Computed values

Crystal, Symmetry, Functional, Computed bandgap energy [eV]
NaHS, Cmcm, DFT-LDA, 2.74